DFT results

We ran HSE06 hybrid DFT on Nb on Zr's site in amorphous Zr2Al2O7 (mean over sites) (remark: this method missed its lab check; a learned potential made the glass; only 3 of 6 sites gave a value) and found that its vertical transition level (0 → -1) relative to the valence band maximum is 5.37 eV and its unrelaxed charge transition level, energy below E_CBM, 0 → -1 in the 0 geometry is -0.02 eV.
When an Al(i) center in a-Al–Hf–O (25 at.% Al, 12.5 at.% Hf and 62.5 at.% O) (avg. over sites) is calculated with HSE06 hybrid DFT (remark: this method missed its lab check; a learned potential made the glass; only 2 of 6 sites gave a value), the vertical transition level (+2 → +1) relative to the valence band maximum is 5.32 eV and the unrelaxed charge transition level, energy below E_CBM, +2 → +1 in the +2 geometry is 0.49 eV.
We ran HSE06 hybrid DFT on interstitial C in amorphous Ta2O5 (mean over sites) (remark: this method missed its lab check; a learned potential made the glass; often inside a band) and found that its vertical transition level (+2 → +3) relative to the valence band maximum is -0.14 eV and its unrelaxed charge transition level, energy below E_CBM, +2 → +3 in the +2 geometry is 4.98 eV.
When a V(N) center in a-Si–N–O (36.4 at.% Si, 18.2 at.% N and 45.5 at.% O) (avg. over sites) is calculated with HSE06 hybrid DFT (remark: this method missed its lab check in oxides; a learned potential made the glass; HSE06 spreads holes too much in silica), the vertical transition level (+2 → +1) relative to the valence band maximum is 3.04 eV, the unrelaxed charge transition level, energy below E_CBM, +2 → +1 in the +2 geometry is 2.54 eV, the vertical transition level (0 → +1) relative to the valence band maximum is 0.57 eV, the unrelaxed charge transition level, energy below E_CBM, 0 → +1 in the 0 geometry is 4.85 eV, the vertical transition level (0 → -1) relative to the valence band maximum is 5.16 eV and the unrelaxed charge transition level, energy below E_CBM, 0 → -1 in the 0 geometry is 0.26 eV.